[HSE06] In2Sr5P6 [Pbam], (110) facet, terminated by half a plane of Sr over P, from the bulk band edges: CBM depth below vacuum = 1.89 eV
[HSE06] CsOH·3H2O [P2_1/c], (100) facet, terminated by half a plane of H over half a plane of O, half a plane of H and 2 H, from the bulk band edges: CBM depth below vacuum = 1.10 eV
[HSE06] CuAu-type In0.5Ga0.5P, (001) facet, terminated by half a plane of Ga over P, from the bulk band edges: CBM depth below vacuum = 3.57 eV
[HSE06] strontium metaniobate [C2/m], (010) facet, terminated by SrNb2O6 over SrNb2O6, from the bulk band edges: CBM depth below vacuum = 2.56 eV
[PBEsol] WMoS3Se, sheet, +1% uniaxial strain in its plane, at right angles to a shortest lattice vector (remark: doubtful): CBM depth below vacuum = 4.25 eV
[r2SCAN] orthorhombic ruthenium sesquisilicide, (100) facet, terminated by Si over 2 Ru, from the bulk band edges: CBM depth below vacuum = 4.34 eV
[r²SCAN+rVV10] AlInCu2Te4 [I-4], (001) facet, terminated by half a plane of CuIn over 2 Te, from the bulk band edges: CBM depth below vacuum = 3.58 eV
[r2SCAN] fluorite thorium dioxide, (111) facet, terminated by O over Th, from the bulk band edges: CBM depth below vacuum = 1.39 eV
[r2SCAN] AlIrZrMg [F-43m], (110) facet, 4.5 Å thick film: CBM depth below vacuum = 3.78 eV
[HSEsol] HgS [Pmn21], (100) surface, 9.6 Å film: CBM depth below vacuum = 4.95 eV
[r2SCAN] magnesium metaphosphate [C2/c], (010) facet, terminated by 2 O over Mg, from the bulk band edges: CBM depth below vacuum = 3.26 eV
[HISS] Pb5SSe2Te2 [I4mm], (110) facet, 8.8 Å thick film: CBM depth below vacuum = 3.61 eV
[vdW-DF] Hf5SSe9 [Cm], sheet, 2 layers: CBM depth below vacuum = 4.96 eV
[HSE06] cubic perovskite rubidium nickel fluoride, (210) facet, terminated by 0.5 F (out of NiF2) over RbF0.5 (out of RbF) and NiF2, from the bulk band edges: CBM depth below vacuum = 1.45 eV
[r²SCAN+rVV10] TiMnS4 [P2/m], (001) facet, terminated by 2 S over MnTi, from the bulk band edges: CBM depth below vacuum = 5.74 eV
[PBEsol] SnZrO4 [C2/c], (001) facet, 5.7 Å thick film: CBM depth below vacuum = 3.89 eV
[r2SCAN] rubidium chlorochromate [P2_1/c], (10-1) facet, terminated by Cl over half a plane of O and CrO, from the bulk band edges: CBM depth below vacuum = 4.81 eV
[r2SCAN] sodium hydrosulfide [R3m], (11-20) facet, 11.1 Å thick film: CBM depth below vacuum = 1.81 eV
[HSE06] Sr2CuGaO3S [P4/nmm], (100) surface, ending in Sr2CuGaO3S over Sr2CuGaO3S, from the bulk band edges: CBM depth below vacuum = 1.92 eV
[HSE06] ordered PtS0.75Se1.25, two-dimensional structure (remark: doubtful): CBM depth below vacuum = 4.16 eV
[r²SCAN+SOC] TlInF3 [C2/m], (110) surface, 12.5 Å film: CBM depth below vacuum = 3.27 eV
[HSE06] InBa2SbO6 [Fm-3m], (100) facet, terminated by O over 2 Ba, from the bulk band edges: CBM depth below vacuum = 2.30 eV
[HSE06] LaSi2P6 [Cmc21], (130) surface, ending in P over P and 3 P, from the bulk band edges: CBM depth below vacuum = 3.79 eV
[r2SCAN] KZn(HPO4)(H2PO4)·H2O [P-1], (110) surface, ending in H (out of HO) over H (out of HO), O (out of HO), K, O (out of HO) and H2PO, from the bulk band edges: CBM depth below vacuum = 0.54 eV